DFT results

At the PBE level, monoclinic Ti₂PtAl₅ (P2) shows a unit cell volume of 127.6 Å³ and a number of formula units Z of 1. According to rev-vdW-DF2, trigonal Ti₂NbS₂Se₄ (P3m1) has a cell volume V of 185.9 Å³ and a number of atoms in the cell of 9. According to HSE12, MgZr3O (Pm-3m) has a cell volume V of 90.32 Å³ and a number of formula units Z of 1. At the r2SCAN level, monoclinic NiVO₄ (C2/m) shows a volume of the unit cell of 262.2 Å³ and a number of formula units Z of 4. At the RPBE level, α-beryllium monoxide shows a volume of the conventional unit cell (Z = 2) of 28.72 Å³ and a volume per atom of 7.180 Å³. At the PBEsol level, orthorhombic Cd₃PAs (Cmme) shows a volume of the conventional unit cell (20 atoms) of 486.3 Å³. According to HSE06, HfTi3O8 (P2/c) has a unit cell volume of 255.6 Å³, a number of formula units Z of 2 and a volume per atom of 10.65 Å³. At the LDA level, tetragonal zinc aluminum selenide (ZnAl₂Se₄) (I4̄) shows a unit cell volume of 318.4 Å³ and a number of atoms in the cell of 14. According to r2SCAN, rhombohedral Cu₃VS₃Se (R3m) has a cell volume V (hexagonal axes, Z = 3) of 479.3 Å³ and a volume per atom of 19.97 Å³. At the r2SCAN level, orthorhombic Cs₄CoO₂I (Cmmm) shows a unit cell volume (Z = 2) of 693.1 Å³. At the r²SCAN+rVV10 level, tetragonal Nb₃Te₂ (I4/mmm) shows a unit-cell volume (Z = 2) of 225.5 Å³. At the r2SCAN level, trigonal V₂Nb₄C₃ (P3̄m1) shows a unit cell volume (Z = 1) of 117.5 Å³. At the PBE level, cubic elemental iron (Fe) (Fm3̄m) (remark: doubtful) shows a conventional cell volume (4 atoms) of 41.48 Å³. At the r2SCAN level, tetragonal LiBaInSb₂ (I4̄m2) shows a cell volume of 303.1 Å³, a number of atoms in the cell of 10 and a volume per atom of 30.31 Å³. According to PBEsol, orthorhombic Ca₄FePtO₈ (Cmmm) has a unit cell volume of 341.1 Å³ and a number of atoms in the cell of 28. According to PBE, cubic caesium hexachloroplatinate (Cs₂PtCl₆) (Fm3̄m) has a unit cell volume (Z = 4) of 1185 Å³. At the r2SCAN level, LiPrPtSn (Cmc21) shows a unit cell volume (Z = 4) of 349.8 Å³ and a volume per atom of 21.86 Å³. At the r²SCAN+D3(BJ) level, orthorhombic TiW₂C₂ (Immm) shows a cell volume of 115.9 Å³ and a number of formula units Z of 2. According to SevenNet-0 (machine-learned potential), orthorhombic TlFeBr₃ (Pnma) has a volume of the conventional unit cell (20 atoms) of 585.4 Å³. At the vdW-DF2 level, rhombohedral NaLi₃Au₄Br₈ (R3̄m) shows a cell volume V (hexagonal axes) of 1461 Å³, a number of atoms in the cell of 48 and a volume per atom of 30.44 Å³. At the r2SCAN level, monoclinic sodium triphosphate (Na₅P₃O₁₀) (C2/c) shows a cell volume (72 atoms) of 925.2 Å³. At the PET-OMat-S (machine-learned potential) level, Li3LaBi2 (P-3m1) shows a volume of the conventional unit cell of 148.2 Å³, a number of atoms in the cell of 6 and a volume per atom of 24.70 Å³. At the PET-OMAD-S (machine-learned potential) level, La2InSi (Amm2) shows a cell volume of 225.7 Å³ and a number of formula units Z of 2. According to r²SCAN+D3(BJ), tetragonal LaCuTi₂O₆ (P4/mmm) has a conventional cell volume (10 atoms) of 114.5 Å³.